{"formula": "Ti2In2O7", "sg": "C2/m", "xc": "HSE06", "calculated band gap [eV]": 4.88}
{"formula": "Ni2RhSc", "sg": "P4/mmm", "xc": "SevenNet-0 (machine-learned potential)", "shear modulus (Hill average) [GPa]": 39.64, "Young's modulus (Hill average) [GPa]": 110.4, "elastic constant C11 [GPa]": 200.3, "elastic constant C12 [GPa]": 170.1, "elastic constant C13 [GPa]": 144.7, "elastic constant C33 [GPa]": 217.1}
{"formula": "α-AgSbS2", "sg": "C2/c", "case": "electrons", "xc": "HSE06 + SOC", "Seebeck coefficient at 300 K (doping 1e+18 per cm³) [μV/K]": -523, "Seebeck coefficient at 300 K (doping 1e+19 per cm³) [μV/K]": -327, "Seebeck coefficient at 300 K (doping 1e+20 per cm³) [μV/K]": -149}
{"formula": "fcc Pt (111) deposited on hexagonal Ti (0001), lattice match 2", "xc": "r²SCAN+rVV10", "work of separation [J/m²]": 6.44, "shortest distance across [Å]": 2.40, "contact potential [eV]": 1.13}
{"formula": "TiBr2Cl", "sg": "Amm2", "xc": "r²SCAN+U+rVV10", "electron density of states mass [m_e]": 15, "effective density of conduction states at 300 K [per cm³]": 1.5e+21, "distance to the next conduction band of its spin [eV]": 0.00, "hole mass [m_e]": 2.8, "hole density of states mass [m_e]": 5.9, "effective density of valence states at 300 K [per cm³]": 3.6e+20}
{"formula": "Ca4HgTe4S", "sg": "Immm", "xc": "HSE06", "calculated smallest direct gap [eV]": 1.501}
{"formula": "Ga3Al2BAs6", "sg": "P3m1", "xc": "PBEsol", "volume [Å³/atom]": 21.2}
{"formula": "GaCrIr2", "sg": "I4/mmm", "xc": "r²SCAN + SOC", "orbital moments (spins along c, Cr) [μB]": 0.033, "orbital moments (spins along a, Cr) [μB]": 0.061}
{"formula": "Sr2PtCu", "sg": "R3m", "xc": "r²SCAN+rVV10", "field gradient Vzz (Cu) [×10²¹ V/m²]": 6.41, "field gradient's asymmetry (Cu)": 0.00, "quadrupole coupling size (Cu) [MHz]": 34.1, "highest NQR line (Cu) [MHz]": 17.1}
{"formula": "SrBaSi2", "sg": "Amm2", "xc": "r2SCAN", "plasma energy [eV]": 2.0, "root mean square Fermi speed [×10⁶ m/s]": 0.42, "states of both spins at Fermi level [per eV per atom]": 0.27, "electron phonon coupling lambda": 0.17, "transport electron phonon coupling": 0.19, "phonon energy below which half of the transport coupling lies [meV]": 21}
{"formula": "Ca2SrSe3", "sg": "P-3m1", "xc": "r²SCAN+rVV10", "electron density of states mass [m_e]": 1.0, "effective density of conduction states at 300 K [per cm³]": 2.5e+19, "distance to the next conduction band [eV]": 1.60, "hole mass [m_e]": 0.78, "hole density of states mass [m_e]": 1.2, "effective density of valence states at 300 K [per cm³]": 3.1e+19}
{"formula": "Sc6TiIn5", "sg": "Cmmm", "xc": "r2SCAN", "shear modulus [GPa]": 36.3, "Young's modulus [GPa]": 93.7, "Poisson ratio": 0.29, "density [g/cm³]": 5.57, "hydrostatic bulk modulus [GPa]": 74.4, "universal anisotropy index": 3.3}
{"formula": "Sc6SbSe5", "sg": "C2/m", "xc": "r2SCAN", "density [g/cm³]": 5.13, "energy above competing phases [meV/atom]": 41, "cohesive energy [eV/atom]": 4.96, "states at Fermi level [per eV per atom]": 0.55}
{"formula": "Fe4NbZr", "sg": "F-43m", "xc": "r2SCAN", "bulk modulus [GPa]": 151}
{"formula": "B6As", "sg": "R-3m", "case": "interstitial H atom", "xc": "r²SCAN with HSE06 band edges", "transition level above valence band (+1/-1) [eV]": 2.74, "transition level below conduction band (+1/-1) [eV]": 0.66}
{"formula": "LiCa2AlAs2Se", "sg": "P2/m", "case": "neutral Se vacancy, Se-rich", "xc": "r2SCAN", "formation energy [eV]": 5.07}